HSE06 + spin-orbit coupling gives lead selenide (P6_3mc) a undoped Seebeck coefficient (300 K) of 60 μV/K, a undoped Seebeck coefficient (600 K) of -18 μV/K and a undoped Seebeck coefficient (900 K) of -37 μV/K.
r²SCAN gives Rb2Pb3O6 (C2/m) a nearest neighbours (Pb–O) of 2.22 Å and a nearest neighbours (Rb–O) of 2.84 Å.
r²SCAN gives Ca3CrN3 (P6_3/m) a bulk modulus of 76 GPa.
r²SCAN gives C on O's site in amorphous SrTiO3 (mean over sites, Fermi level at the valence band's top, against graphite and O2 molecules) (remark: the same calculation in HSE06 failed its lab check; a learned potential made the glass) a formation energy (charge +2) of 3.27 eV, a formation energy (charge +1) of 5.41 eV, a formation energy (charge 0) of 7.91 eV, a formation energy (charge -1) of 10.63 eV and a formation energy (charge -2) of 13.22 eV.
PBEsol gives HfMo (Cmme) a lowest optical phonon at the zone centre (negative if imaginary) of 40.91 cm⁻¹.
PBEsol predicts that a neutral vacant Mg site (Vac_Mg) (site 1 of 2) in MgZnSiO4 (C2/m) (28-atom simulation cell, with respect to the elemental phases) has a formation energy of 8.19 eV.
r²SCAN+U gives Ba3CoO5 (I4/mcm) a hole mass (in the ab plane) of 1.0 m_e.
PBE0 gives pentafluorophenylsilver (Cmcm) ([001], [100] shear strain component = +2.25%) a calculated smallest direct gap of 5.425 eV.
r²SCAN+U gives Ba3CoRu2O9 (P-3m1) a bulk modulus of 149 GPa.
PBEsol gives RbInTe (Cmcm) a volume of 38.1 Å³/atom.
r²SCAN+U gives SrMn(AsO4)2 (C2/m) a distance to the next valence band of its spin of 0.05 eV.
r²SCAN predicts that hexagonal tungsten disilicide (T = 600 K) has a median free path (heat carriers) of 31 nm, a median speed (heat carriers) of 3.7 km/s and a median lifetime (heat carriers) of 7.6 ps.
PET-OMAD-S+D3(BJ) (machine-learned potential) predicts that InTe (R-3m) (-2.4% biaxial strain in the (0001) plane) has an energy relative to the unstrained cell of 7.781 meV/atom and a mean in-plane stress, positive in tension of -1.607 GPa.
r²SCAN predicts that Ce2Os2Si2C (C2/m) has a magnetisation of 0.19 T and a spin polarisation at Fermi level of 47 %.
HSE06 gives Y6ZrS8 (Fm-3m) a sizes of the largest moments within atomic spheres (Zr) of 0.60 μB.
r²SCAN+U gives a neutral vacant O site (Vac_O) in orthorhombic Ca3Mn2O7 (Cmc2_1) (Wyck. 8b, frac. coords. 0.11 0.04 0.18, O-rich environment) a formation energy of 2.45 eV.
r²SCAN+rVV10 predicts that La6RuI10 (P-1) has a calculated least direct gap with spin-orbit coupling of 0.34 eV.
AM05 predicts that Pb3Ti2SnO9 (Cm) (ε_[001] = -1.5%, uniaxial) (remark: doubtful) has an electron effective mass of 1.29 m_e.
HSE06 predicts that the SmBS3(100) surface (Pna2_1) (terminated by half a plane of S over Sm, B, S, S, S, S, B, Sm and 2 S, from the bulk band edges) (remark: 4f levels left out) has a surface electron affinity of 3.28 eV.
HSE06 predicts that the stannite CuZn2InSe4(110) surface (terminated by CuInSe2 over Se, from the bulk band edges) has a surface ionization energy of 5.71 eV.
r²SCAN+rVV10 with HSE06 band edges predicts that R-3m NaRhO2(0001) on I-4 InPS4(100) has a valence offset (film less substrate) of 1.19 eV and a conduction offset (film less substrate) of 0.97 eV.
r²SCAN predicts that TiRh6Zn5 (Cmmm) has an interband ε2 (3 eV) of 17 and an interband ε2 (5 eV) of 7.4.
r²SCAN predicts that Ba2MgIrO6 (P63mc) has a density of 7.05 g/cm³, an energy above competing phases of 35 meV/atom and a cohesive energy of 5.27 eV/atom.
r²SCAN+rVV10 gives C7H5ONS (P21) an elastic constant (C46) of -1.3 GPa.
r²SCAN gives Rb2Hg2TeO6 (C2/m) a calculated least direct gap with spin-orbit coupling of 0.98 eV.
r²SCAN predicts that Sr2P2S6 (P21/c) has an elastic constant (C44) of 24.7 GPa, an elastic constant (C55) of 21.9 GPa, an elastic constant (C66) of 17.3 GPa, an elastic constant (C15) of -2.1 GPa, an elastic constant (C25) of -0.2 GPa and an elastic constant (C35) of -0.8 GPa.
r²SCAN gives Ru2NbSn (I4/mmm) a unscreened plasma energy of free electrons of 4.01 eV, a least unscreened plasma energy over polarisations of 2.10 eV, a lowest plasmon of 20.83 eV, a sunlight absorbed by an opaque piece of 45 %, a daylight through a 10 nm film of 11 % and a width of hyperbolic range of 0.49 eV.
r²SCAN+rVV10 predicts that La4PNSe2 (P2/m) has a formation energy of -1.97 eV/atom.
r²SCAN+rVV10 predicts that AsP3 (Cm) has a hole density of states mass of 0.37 m_e, an effective density of valence states at 300 K of 5.7e+18 per cm³ and a distance to the next valence band of 1.55 eV.
r²SCAN predicts that Sr3NiC4 (C2/m) has an interband ε2 (0.5 eV) of 15, an interband ε2 (0.75 eV) of 13, an interband ε2 (1 eV) of 7.4, an interband ε2 (1.25 eV) of 8.6, an interband ε2 (1.5 eV) of 8.5 and an interband ε2 (2 eV) of 6.0.
r²SCAN + spin-orbit coupling predicts that Pd3V2S8 (P-3m1) (remark: The undoped crystal's own electrons and holes change the coefficient by 10 μV/K or more up to 10¹⁹ per cm³ at 900 K, and the second set's often at heavier doping and lower temperature too. Those values hang on the gap, and on giving electrons and holes the same relaxation time. r2SCAN usually makes a gap too narrow. HSE06 gives these bands a gap of 1.71 eV) has a undoped Seebeck coefficient (a, 600 K) of -522 μV/K, a undoped Seebeck coefficient (a, 900 K) of -396 μV/K, a undoped Seebeck coefficient (c, 600 K) of -150 μV/K and a undoped Seebeck coefficient (c, 900 K) of -86 μV/K.
r²SCAN predicts that AgZnAl14 (Amm2) has a field gradient Vzz (Ag) of -1.52 ×10²¹ V/m², a field gradient's asymmetry (Ag) of 0.64, a field gradient Vzz (Zn) of -1.22 ×10²¹ V/m², a field gradient's asymmetry (Zn) of 0.90, a quadrupole coupling size (Zn) of 3.60 MHz and a highest NQR line (Zn) of 0.969 MHz.